When half-Heusler MgCuSb is calculated with PBE, the cell volume V is 244.3 Å³ and the number of formula units Z is 4.

When La2O2Se (P-3m1) is calculated with HSEsol, the cell volume V is 100.5 Å³ and the number of formula units Z is 1.

We ran PET-MAD-S 1.6 (machine-learned potential) on CuAg4Al (Pm, no. 6) and found that its cell volume V is 95.72 Å³ and its number of formula units Z is 1.

We ran HSE06+D3 on NaBa4Sb3O12 (Im-3m, no. 229) and found that its cell volume V is 550.8 Å³ and its number of atoms in the cell is 40.

We ran r2SCAN on InAl4As3Bi2 (Imm2, no. 44) and found that its cell volume V is 547.6 Å³ and its number of formula units Z is 2.

We ran r2SCAN on Ca3TiO5 (R-3m, no. 166) and found that its cell volume V (hexagonal axes, 108 atoms) is 1605 Å³.

When Fe3Pt2 (P-3m1) is calculated with PBEsol, the cell volume V (5 atoms) is 75.27 Å³ and the volume per atom is 15.05 Å³.

We ran PBEsol on ZrRhAs (F-43m, no. 216) and found that its cell volume V (12 atoms) is 219.5 Å³ and its volume per atom is 18.29 Å³.

We ran r2SCAN on Ba2Fe2OSe2F2 (I4/mmm, no. 139) and found that its cell volume V is 343.7 Å³ and its number of formula units Z is 2.

We ran r2SCAN on ordered Pt2Ge0.2Si0.8 (C2/m, no. 12) and found that its cell volume V is 470.2 Å³ and its number of atoms in the cell is 30.

We ran PBEsol on Hg2Zn3S4Se (R3m, no. 160) and found that its cell volume V (hexagonal axes) is 664.7 Å³ and its number of formula units Z is 3.

We ran PBEsol on Sc6SiTe4S (C2/m, no. 12) and found that its cell volume V (Z = 2) is 539.9 Å³ and its volume per atom is 22.50 Å³.

When BaPbSn2O6 (Amm2, no. 38) is calculated with PBEsol, the cell volume V (Z = 2) is 278.3 Å³.

We ran B3LYP on chalcopyrite CdSnP2 and found that its cell volume V (16 atoms) is 427.4 Å³.

When Ta4Mo3Ir (Pmmm, no. 47) is calculated with r2SCAN, the cell volume V (Z = 1) is 131.8 Å³ and the volume per atom is 16.47 Å³.

When L12 PtAu3 is calculated with PBEsol, the cell volume V (4 atoms) is 65.80 Å³ and the volume per atom is 16.45 Å³.

When WNbSeTe3 (P3m1, no. 156) is calculated with r²SCAN+rVV10, the cell volume V (Z = 2) is 302.0 Å³.

We ran r2SCAN on Pb3S2Br2 (C2/m, no. 12) and found that its cell volume V is 464.9 Å³ and its number of formula units Z is 2.

When NaLi3S2 (Pn-3m, no. 224) is calculated with PET-OMAD-S (machine-learned potential), the cell volume V is 210.3 Å³ and the number of formula units Z is 2.

We ran r2SCAN on MgYAl (P63/mmc) and found that its cell volume V (6 atoms) is 137.6 Å³.

When BaLaZn2Ga2 (P-3m1) is calculated with LAK, the cell volume V is 161.8 Å³ and the number of atoms in the cell is 6.

When Ba(SeH)2 (P212121, no. 19) is calculated with r²SCAN+rVV10, the cell volume V (Z = 4) is 505.0 Å³.

When TlBiS2 (R-3m, no. 166) is calculated with MACE-MPA-0 (machine-learned potential), the cell volume V (hexagonal axes) is 336.7 Å³ and the number of atoms in the cell is 12.

When SbB5N6 (Amm2, no. 38) is calculated with PBE+D3(BJ), the cell volume V (Z = 2) is 252.5 Å³ and the volume per atom is 10.52 Å³.